First-principles data

At the HSE06 with spin–orbit coupling level, conduction electrons in PdLa$_{2}$BaO$_{5}$ (P4/mbm) shows a Seebeck coefficient at 600 K (doping 1e+18 per cm³) of -816 μV/K, a Seebeck coefficient at 600 K (doping 1e+19 per cm³) of -618 μV/K, a Seebeck coefficient at 600 K (doping 1e+20 per cm³) of -419 μV/K and a Seebeck coefficient at 600 K (doping 1e+21 per cm³) of -218 μV/K.
At the r2SCAN with spin–orbit coupling level, free holes in CdAg$_{2}$SiTe$_{2}$Se$_{2}$ (Fmm2) (remark: The undoped crystal's own electrons and holes change the coefficient by 10 μV/K or more up to 10¹⁸ per cm³ at 600 K and up to 10¹⁹ at 900 K, and the second set's often at heavier doping and lower temperature too. Those values, of which some even have their sign reversed, hang on the gap, and on giving electrons and holes the same relaxation time. r2SCAN usually makes a gap too narrow. HSE06 gives these bands a gap of 0.91 eV) shows a Seebeck coefficient at 600 K (doping 1e+18 per cm³) of 399 μV/K, a Seebeck coefficient at 600 K (doping 1e+19 per cm³) of 439 μV/K, a Seebeck coefficient at 600 K (doping 1e+20 per cm³) of 255 μV/K and a Seebeck coefficient at 600 K (doping 1e+21 per cm³) of 91 μV/K.
According to r2SCAN with spin–orbit coupling, conduction electrons in Bi$_{2}$Ba$_{2}$O$_{7}$ (Imma) (remark: The undoped crystal's own electrons and holes change the coefficient by 10 μV/K or more up to 10¹⁸ per cm³ at 600 K and up to 10¹⁹ at 900 K, and the second set's often at heavier doping and lower temperature too. Those values hang on the gap, and on giving electrons and holes the same relaxation time. r2SCAN usually makes a gap too narrow. HSE06 gives these bands a gap of 1.47 eV) has a Seebeck coefficient at 600 K (doping 1e+18 per cm³) of -433 μV/K, a Seebeck coefficient at 600 K (doping 1e+19 per cm³) of -254 μV/K and a Seebeck coefficient at 600 K (doping 1e+20 per cm³) of -96 μV/K.
According to HSE06 with spin–orbit coupling, conduction electrons in Zr$_{3}$Lu$_{4}$O$_{12}$ (P1) has a Seebeck coefficient at 600 K (doping 1e+18 per cm³) of -757 μV/K, a Seebeck coefficient at 600 K (doping 1e+19 per cm³) of -558 μV/K, a Seebeck coefficient at 600 K (doping 1e+20 per cm³) of -361 μV/K and a Seebeck coefficient at 600 K (doping 1e+21 per cm³) of -167 μV/K.
At the HSE06 with spin–orbit coupling level, electrons in LiBiPd2O4 (P4/nmm) shows a Seebeck coefficient at 600 K (doping 1e+18 per cm³) of -558 μV/K, a Seebeck coefficient at 600 K (doping 1e+19 per cm³) of -362 μV/K, a Seebeck coefficient at 600 K (doping 1e+20 per cm³) of -177 μV/K and a Seebeck coefficient at 600 K (doping 1e+21 per cm³) of -64 μV/K.
According to HSE06 with spin–orbit coupling, free holes in Ge$_{3}$Te$_{2}$Se (P-3m1) has a Seebeck coefficient at 600 K (doping 1e+18 per cm³) of 284 μV/K, a Seebeck coefficient at 600 K (doping 1e+19 per cm³) of 196 μV/K and a Seebeck coefficient at 600 K (doping 1e+20 per cm³) of 146 μV/K.
At the r2SCAN with spin–orbit coupling level, free holes in PtFeTi$_{2}$Sb$_{2}$ (I-42d) (remark: The undoped crystal's own electrons and holes change the coefficient by 10 μV/K or more up to 10¹⁹ per cm³ at 900 K, and the second set's often at heavier doping and lower temperature too. Those values hang on the gap, and on giving electrons and holes the same relaxation time. HSE06 gives these bands a gap of 1.55 eV) shows a Seebeck coefficient at 600 K (doping 1e+18 per cm³) of 788 μV/K, a Seebeck coefficient at 600 K (doping 1e+19 per cm³) of 591 μV/K, a Seebeck coefficient at 600 K (doping 1e+20 per cm³) of 395 μV/K and a Seebeck coefficient at 600 K (doping 1e+21 per cm³) of 209 μV/K.
According to r2SCAN with spin–orbit coupling, free holes in VTaO$_{5}$ (P2$_{1}$/c) has a Seebeck coefficient at 600 K (doping 1e+18 per cm³) of 757 μV/K, a Seebeck coefficient at 600 K (doping 1e+19 per cm³) of 558 μV/K, a Seebeck coefficient at 600 K (doping 1e+20 per cm³) of 360 μV/K and a Seebeck coefficient at 600 K (doping 1e+21 per cm³) of 162 μV/K.
According to HSE06 with spin–orbit coupling, free holes in CoAsS (Pca2$_{1}$) has a Seebeck coefficient at 600 K (doping 1e+18 per cm³) of 688 μV/K, a Seebeck coefficient at 600 K (doping 1e+19 per cm³) of 490 μV/K, a Seebeck coefficient at 600 K (doping 1e+20 per cm³) of 296 μV/K and a Seebeck coefficient at 600 K (doping 1e+21 per cm³) of 128 μV/K.
According to r2SCAN with spin–orbit coupling, conduction electrons in DyLiO$_{2}$ (Pnma) has a Seebeck coefficient at 600 K (doping 1e+18 per cm³) of -656 μV/K, a Seebeck coefficient at 600 K (doping 1e+19 per cm³) of -458 μV/K, a Seebeck coefficient at 600 K (doping 1e+20 per cm³) of -266 μV/K and a Seebeck coefficient at 600 K (doping 1e+21 per cm³) of -106 μV/K.
At the HSE06 with spin–orbit coupling level, conduction electrons in TeOF$_{2}$ (P2$_{1}$) shows a Seebeck coefficient at 600 K (doping 1e+18 per cm³) of -673 μV/K, a Seebeck coefficient at 600 K (doping 1e+19 per cm³) of -475 μV/K, a Seebeck coefficient at 600 K (doping 1e+20 per cm³) of -280 μV/K and a Seebeck coefficient at 600 K (doping 1e+21 per cm³) of -110 μV/K.
At the r2SCAN with spin–orbit coupling level, conduction electrons in keatite SiO$_{2}$ shows a Seebeck coefficient at 600 K (doping 1e+18 per cm³) of -500 μV/K, a Seebeck coefficient at 600 K (doping 1e+19 per cm³) of -304 μV/K and a Seebeck coefficient at 600 K (doping 1e+20 per cm³) of -130 μV/K.
At the r2SCAN with spin–orbit coupling level, free holes in K$_{3}$As (P6$_{3}$/mmc) (remark: The undoped crystal's own electrons and holes change the coefficient by 10 μV/K or more up to 10¹⁹ per cm³ at 600 K and up to 10²⁰ at 900 K, and the second set's often at heavier doping and lower temperature too. Those values, of which some even have their sign reversed, hang on the gap, and on giving electrons and holes the same relaxation time. r2SCAN usually makes a gap too narrow. HSE06 gives these bands a gap of 0.71 eV; The holes are so heavy that they may hop rather than move in bands, which the calculation assumes) shows a Seebeck coefficient at 600 K (doping 1e+18 per cm³) of -329 μV/K, a Seebeck coefficient at 600 K (doping 1e+19 per cm³) of 424 μV/K, a Seebeck coefficient at 600 K (doping 1e+20 per cm³) of 452 μV/K and a Seebeck coefficient at 600 K (doping 1e+21 per cm³) of 255 μV/K.
According to r2SCAN with spin–orbit coupling, holes in monoclinic NaSbS2 (C2/c) has a Seebeck coefficient at 600 K (doping 1e+18 per cm³) of 486 μV/K, a Seebeck coefficient at 600 K (doping 1e+19 per cm³) of 292 μV/K, a Seebeck coefficient at 600 K (doping 1e+20 per cm³) of 126 μV/K and a Seebeck coefficient at 600 K (doping 1e+21 per cm³) of 65 μV/K.
According to r2SCAN with spin–orbit coupling, conduction electrons in Ni$_{4}$Zr$_{3}$Sb$_{2}$As$_{2}$ (I-42m) (remark: The undoped crystal's own electrons and holes change the coefficient by 10 μV/K or more up to 10¹⁸ per cm³ at 600 K and up to 10¹⁹ at 900 K, and the second set's often at heavier doping and lower temperature too. Those values hang on the gap, and on giving electrons and holes the same relaxation time. r2SCAN usually makes a gap too narrow. HSE06 gives these bands a gap of 0.75 eV) has a Seebeck coefficient at 600 K (doping 1e+18 per cm³) of -516 μV/K, a Seebeck coefficient at 600 K (doping 1e+19 per cm³) of -417 μV/K, a Seebeck coefficient at 600 K (doping 1e+20 per cm³) of -248 μV/K and a Seebeck coefficient at 600 K (doping 1e+21 per cm³) of -113 μV/K.
According to r2SCAN with spin–orbit coupling, free holes in palmierite-type Nb$_{2}$Ba$_{3}$O$_{8}$ has a Seebeck coefficient at 600 K (doping 1e+18 per cm³) of 826 μV/K, a Seebeck coefficient at 600 K (doping 1e+19 per cm³) of 628 μV/K, a Seebeck coefficient at 600 K (doping 1e+20 per cm³) of 430 μV/K and a Seebeck coefficient at 600 K (doping 1e+21 per cm³) of 232 μV/K.